Calculated properties

When Si(V) in Bi6CaO20V4 (P-1) (site 2i at 0.34 0.38 0.25) is calculated with r²SCAN with HSE06 band edges (remark: further charges may be stable), the ZPL of the conduction-band-to-defect transition (initial charge state 0) is 3.42 eV, the relaxation energy E_rel (electron capture, initial charge 0) is 1.13 eV, the mean phonon energy of the q → q − 1 electron-capture transition with q = 0 is 55 meV, the lower limit on the Huang–Rhys factor for electron capture by a center of charge 0 is 20.7, the classical nonradiative multiphonon (NMP) barrier for electron capture in charge state 0 is 1.16 eV and the PL peak position for radiative electron capture by the 0 charge state is 2.29 eV.
When vanadium at the Cu position in Cu2S2SeSi (Imm2) is calculated with r²SCAN with HSE06 band edges (remark: further charges may be stable), the ZPL of the conduction-band-to-defect transition (initial charge state +2) is 1.11 eV, the relaxation energy E_rel (electron capture, initial charge +2) is 0.17 eV, the mean phonon energy of the q → q − 1 electron-capture transition with q = +2 is 36 meV, the lower limit on the Huang–Rhys factor for electron capture by a center of charge +2 is 4.7, the classical nonradiative multiphonon (NMP) barrier for electron capture in charge state +2 is 1.28 eV and the PL peak position for radiative electron capture by the +2 charge state is 0.94 eV.
When Li(i) in C-type Dy2O3 is calculated with DFT-HSE06 (remark: further charges may be stable), the ZPL position for hole capture by a center of charge 0 is 5.03 eV, the E_rel (h⁺ capture at q = 0) is 1.22 eV, the average vibrational quantum for hole capture by a center of charge 0 is 48 meV, the lower bound on the Huang–Rhys factor S for hole capture in charge state 0 is 25.6, the classical nonradiative hole-trapping barrier (defect charge 0 before capture) is 2.98 eV and the PL peak position for radiative hole capture by the 0 charge state is 3.81 eV.
We ran r²SCAN with HSE06 band edges on O(i) in orthorhombic BiO4Ta and found that its ZPL position for hole capture by a center of charge -1 is 2.51 eV and its E_rel (h⁺ capture at q = -1) is 1.92 eV.
We ran r²SCAN with HSE06 band edges on V(Ca) in Ca4GeN4 (P2_1/c) (site 4e at 0.35 0.66 0.23) and found that its ZPL of the conduction-band-to-defect transition (initial charge state -1) is 1.30 eV, its relaxation energy E_rel (electron capture, initial charge -1) is 0.66 eV, its mean phonon energy of the q → q − 1 electron-capture transition with q = -1 is 56 meV, its lower limit on the Huang–Rhys factor for electron capture by a center of charge -1 is 11.9, its classical nonradiative multiphonon (NMP) barrier for electron capture in charge state -1 is 0.15 eV and its PL peak position for radiative electron capture by the -1 charge state is 0.63 eV.
When V(Si) in Ag4O4Si (P4_2/n) is calculated with r²SCAN with HSE06 band edges (remark: further charges may be stable), the ZPL of the conduction-band-to-defect transition (initial charge state -1) is 1.31 eV, the relaxation energy E_rel (electron capture, initial charge -1) is 0.14 eV, the PL peak position for radiative electron capture by the -1 charge state is 1.17 eV and the spectral width of the emission at room temperature (e⁻ capture, initial q = -1) is 0.20 eV.
We ran r²SCAN with HSE06 band edges on Pt(La) in A-La2O3 (remark: further charges may be stable) and found that its ZPL of the conduction-band-to-defect transition (initial charge state +1) is 3.39 eV, its relaxation energy E_rel (electron capture, initial charge +1) is 2.60 eV, its mean phonon energy of the q → q − 1 electron-capture transition with q = +1 is 33 meV and its classical nonradiative multiphonon (NMP) barrier for electron capture in charge state +1 is 0.06 eV.
When Mg(Nd) in double perovskite NdO6Sr2Ta is calculated with r²SCAN with HSE06 band edges, the ZPL of the conduction-band-to-defect transition (initial charge state 0) is 4.14 eV, the relaxation energy E_rel (electron capture, initial charge 0) is 1.32 eV, the mean phonon energy of the q → q − 1 electron-capture transition with q = 0 is 48 meV, the lower limit on the Huang–Rhys factor for electron capture by a center of charge 0 is 27.8, the classical nonradiative multiphonon (NMP) barrier for electron capture in charge state 0 is 1.50 eV and the PL peak position for radiative electron capture by the 0 charge state is 2.81 eV.
We ran DD-RSH-CAM on W(i) in rhombohedral FOY (R-3m) (remark: further charges may be stable) and found that its ZPL of the conduction-band-to-defect transition (initial charge state +3) is 4.75 eV, its relaxation energy E_rel (electron capture, initial charge +3) is 0.98 eV, its mean phonon energy of the q → q − 1 electron-capture transition with q = +3 is 62 meV, its lower limit on the Huang–Rhys factor for electron capture by a center of charge +3 is 15.8, its classical nonradiative multiphonon (NMP) barrier for electron capture in charge state +3 is 3.60 eV and its PL peak position for radiative electron capture by the +3 charge state is 3.77 eV.
When V(I) in Cl3I2Ta (P-1) (site 2i at 0.5 0.61 0.35) is calculated with r²SCAN+rVV10 with HSE06 band edges (remark: further charges may be stable), the ZPL position for hole capture by a center of charge 0 is 1.21 eV, the E_rel (h⁺ capture at q = 0) is 0.23 eV, the average vibrational quantum for hole capture by a center of charge 0 is 31 meV, the lower bound on the Huang–Rhys factor S for hole capture in charge state 0 is 7.2, the classical nonradiative hole-trapping barrier (defect charge 0 before capture) is 1.08 eV and the PL peak position for radiative hole capture by the 0 charge state is 0.99 eV.
When O(i) in CaIn2O4 (Fd-3m) is calculated with r²SCAN with HSE06 band edges, the ZPL of the conduction-band-to-defect transition (initial charge state +1) is 2.67 eV.
When Si(Ga) in Ba2GaTe5Y (Cmc2_1) is calculated with r²SCAN+rVV10 with HSE06 band edges (remark: further charges may be stable), the ZPL position for hole capture by a center of charge 0 is 0.68 eV, the E_rel (h⁺ capture at q = 0) is 0.22 eV, the average vibrational quantum for hole capture by a center of charge 0 is 22 meV, the lower bound on the Huang–Rhys factor S for hole capture in charge state 0 is 10.0, the classical nonradiative hole-trapping barrier (defect charge 0 before capture) is 0.24 eV and the PL peak position for radiative hole capture by the 0 charge state is 0.46 eV.
When S vacancy in stannite CuZn2InS4 (I-42m) is calculated with r²SCAN with HSE06 band edges (remark: further charges may be stable), the ZPL of the conduction-band-to-defect transition (initial charge state +2) is 1.46 eV, the relaxation energy E_rel (electron capture, initial charge +2) is 1.37 eV, the mean phonon energy of the q → q − 1 electron-capture transition with q = +2 is 15 meV, the lower limit on the Huang–Rhys factor for electron capture by a center of charge +2 is 88.8 and the classical nonradiative multiphonon (NMP) barrier for electron capture in charge state +2 is 0.00 eV.
We ran r²SCAN with HSE06 band edges on Li(Zn) in O7Si2Sr2Zn (P-42_1m) (remark: further charges may be stable) and found that its ZPL of the conduction-band-to-defect transition (initial charge state 0) is 4.39 eV, its relaxation energy E_rel (electron capture, initial charge 0) is 1.69 eV, its mean phonon energy of the q → q − 1 electron-capture transition with q = 0 is 64 meV, its lower limit on the Huang–Rhys factor for electron capture by a center of charge 0 is 26.5, its classical nonradiative multiphonon (NMP) barrier for electron capture in charge state 0 is 1.07 eV and its PL peak position for radiative electron capture by the 0 charge state is 2.70 eV.
We ran r²SCAN with HSE06 band edges on P(S) in GeS2 (I-42d) and found that its ZPL position for hole capture by a center of charge -1 is 1.91 eV, its E_rel (h⁺ capture at q = -1) is 0.34 eV, its average vibrational quantum for hole capture by a center of charge -1 is 43 meV, its lower bound on the Huang–Rhys factor S for hole capture in charge state -1 is 7.9, its classical nonradiative hole-trapping barrier (defect charge -1 before capture) is 1.82 eV and its PL peak position for radiative hole capture by the -1 charge state is 1.57 eV.
We ran r²SCAN with HSE06 band edges on Mn on Si's site in BaSi7N10 (Pc) (site 2a at 0.42 0.03 0.34) (remark: further charges may be stable) and found that its ZPL of the conduction-band-to-defect transition (initial charge state 0) is 2.83 eV, its relaxation energy E_rel (electron capture, initial charge 0) is 1.04 eV, its mean phonon energy of the q → q − 1 electron-capture transition with q = 0 is 82 meV, its lower limit on the Huang–Rhys factor for electron capture by a center of charge 0 is 12.6, its classical nonradiative multiphonon (NMP) barrier for electron capture in charge state 0 is 0.77 eV and its PL peak position for radiative electron capture by the 0 charge state is 1.79 eV.
We ran r²SCAN with HSE06 band edges on Si(i) in CSi (P3m1) (remark: further charges may be stable) and found that its ZPL position for hole capture by a center of charge +3 is 1.35 eV, its E_rel (h⁺ capture at q = +3) is 0.16 eV, its average vibrational quantum for hole capture by a center of charge +3 is 84 meV, its lower bound on the Huang–Rhys factor S for hole capture in charge state +3 is 2.0, its classical nonradiative hole-trapping barrier (defect charge +3 before capture) is 2.14 eV and its PL peak position for radiative hole capture by the +3 charge state is 1.19 eV.
We ran r²SCAN with HSE06 band edges on F(O) in scheelite-type BaO4W and found that its ZPL position for hole capture by a center of charge 0 is 4.27 eV, its E_rel (h⁺ capture at q = 0) is 1.43 eV, its average vibrational quantum for hole capture by a center of charge 0 is 55 meV, its lower bound on the Huang–Rhys factor S for hole capture in charge state 0 is 26.0, its classical nonradiative hole-trapping barrier (defect charge 0 before capture) is 1.41 eV and its PL peak position for radiative hole capture by the 0 charge state is 2.84 eV.
When Mg(Cu) in BCuSe2 (Pna2_1) is calculated with r²SCAN with HSE06 band edges, the ZPL position for hole capture by a center of charge -1 is 1.64 eV, the E_rel (h⁺ capture at q = -1) is 0.32 eV, the average vibrational quantum for hole capture by a center of charge -1 is 32 meV, the classical nonradiative hole-trapping barrier (defect charge -1 before capture) is 1.36 eV, the PL peak position for radiative hole capture by the -1 charge state is 1.32 eV and the emission linewidth at room temperature for hole capture by the -1 charge state is 0.32 eV.
When Cu(i) in alpha-O2Te is calculated with r²SCAN with HSE06 band edges, the ZPL position for hole capture by a center of charge -1 is 2.52 eV, the E_rel (h⁺ capture at q = -1) is 0.49 eV, the average vibrational quantum for hole capture by a center of charge -1 is 55 meV, the lower bound on the Huang–Rhys factor S for hole capture in charge state -1 is 9.1, the classical nonradiative hole-trapping barrier (defect charge -1 before capture) is 2.07 eV and the emission linewidth at room temperature for hole capture by the -1 charge state is 0.44 eV.
When Sc(i) in wolframite-type NbO4Sc is calculated with DFT-HSE06, the ZPL position for hole capture by a center of charge +2 is 3.54 eV and the average vibrational quantum for hole capture by a center of charge +2 is 78 meV.
We ran r²SCAN with HSE06 band edges on Sb on Ge's site in Na4GeO4 (P-1) and found that its ZPL position for hole capture by a center of charge 0 is 3.18 eV, its E_rel (h⁺ capture at q = 0) is 2.13 eV, its average vibrational quantum for hole capture by a center of charge 0 is 34 meV, its lower bound on the Huang–Rhys factor S for hole capture in charge state 0 is 63.6, its classical nonradiative hole-trapping barrier (defect charge 0 before capture) is 0.13 eV and its PL peak position for radiative hole capture by the 0 charge state is 1.05 eV.
We ran r²SCAN with HSE06 band edges on V(Al) in AlGaP2 (P-4m2) (remark: further charges may be stable) and found that its ZPL position for hole capture by a center of charge 0 is 1.50 eV, its E_rel (h⁺ capture at q = 0) is 0.31 eV, its average vibrational quantum for hole capture by a center of charge 0 is 30 meV, its lower bound on the Huang–Rhys factor S for hole capture in charge state 0 is 10.5, its classical nonradiative hole-trapping barrier (defect charge 0 before capture) is 1.12 eV and its PL peak position for radiative hole capture by the 0 charge state is 1.19 eV.
When V(Cr) in scheelite-type CrO4Sr is calculated with r²SCAN with HSE06 band edges, the ZPL of the conduction-band-to-defect transition (initial charge state +2) is 2.78 eV, the relaxation energy E_rel (electron capture, initial charge +2) is 1.18 eV, the mean phonon energy of the q → q − 1 electron-capture transition with q = +2 is 81 meV, the classical nonradiative multiphonon (NMP) barrier for electron capture in charge state +2 is 0.55 eV, the PL peak position for radiative electron capture by the +2 charge state is 1.61 eV and the spectral width of the emission at room temperature (e⁻ capture, initial q = +2) is 0.76 eV.
We ran r²SCAN with HSE06 band edges on H(i) in AgCaS3Sc (P2_1/m) and found that its ZPL of the conduction-band-to-defect transition (initial charge state 0) is 0.79 eV, its relaxation energy E_rel (electron capture, initial charge 0) is 0.46 eV, its mean phonon energy of the q → q − 1 electron-capture transition with q = 0 is 48 meV and its classical nonradiative multiphonon (NMP) barrier for electron capture in charge state 0 is 0.06 eV.
When W(Nb) in wolframite InNbO4 is calculated with DD-RSH-CAM, the ZPL position for hole capture by a center of charge 0 is 4.37 eV, the E_rel (h⁺ capture at q = 0) is 0.99 eV, the average vibrational quantum for hole capture by a center of charge 0 is 90 meV, the lower bound on the Huang–Rhys factor S for hole capture in charge state 0 is 11.0, the classical nonradiative hole-trapping barrier (defect charge 0 before capture) is 2.86 eV and the PL peak position for radiative hole capture by the 0 charge state is 3.37 eV.
We ran r²SCAN with HSE06 band edges on Al(Sn) in Al2Ca2O9Sn2 (Pbcn) and found that its ZPL of the conduction-band-to-defect transition (initial charge state 0) is 3.39 eV.
When Li(Sr) in InO6Sr2Ta (C2/m) is calculated with r²SCAN with HSE06 band edges, the ZPL of the conduction-band-to-defect transition (initial charge state 0) is 4.67 eV, the relaxation energy E_rel (electron capture, initial charge 0) is 1.24 eV, the mean phonon energy of the q → q − 1 electron-capture transition with q = 0 is 49 meV, the lower limit on the Huang–Rhys factor for electron capture by a center of charge 0 is 25.3, the classical nonradiative multiphonon (NMP) barrier for electron capture in charge state 0 is 2.38 eV and the PL peak position for radiative electron capture by the 0 charge state is 3.43 eV.
When V(O) in KO2Sc (R-3m) is calculated with r²SCAN with HSE06 band edges (remark: further charges may be stable), the ZPL position for hole capture by a center of charge +1 is 2.77 eV, the average vibrational quantum for hole capture by a center of charge +1 is 56 meV and the PL peak position for radiative hole capture by the +1 charge state is 1.76 eV.
We ran r²SCAN with HSE06 band edges on V(Se) in BaO2Se2SrZn2 (P3m1) (site 1a at 0 0 0.7) and found that its ZPL position for hole capture by a center of charge 0 is 1.57 eV, its E_rel (h⁺ capture at q = 0) is 1.18 eV, its average vibrational quantum for hole capture by a center of charge 0 is 22 meV, its lower bound on the Huang–Rhys factor S for hole capture in charge state 0 is 53.1 and its classical nonradiative hole-trapping barrier (defect charge 0 before capture) is 0.03 eV.
We ran r²SCAN with HSE06 band edges on V(Ir) in IrSb2 (P2_1/c) and found that its ZPL of the conduction-band-to-defect transition (initial charge state +1) is 0.44 eV, its relaxation energy E_rel (electron capture, initial charge +1) is 0.08 eV, its PL peak position for radiative electron capture by the +1 charge state is 0.36 eV and its spectral width of the emission at room temperature (e⁻ capture, initial q = +1) is 0.15 eV.
We ran DD-RSH-CAM on Cu(C) in CN4Si2 (Aea2) and found that its ZPL position for hole capture by a center of charge -1 is 3.85 eV, its average vibrational quantum for hole capture by a center of charge -1 is 60 meV and its emission linewidth at room temperature for hole capture by the -1 charge state is 0.83 eV.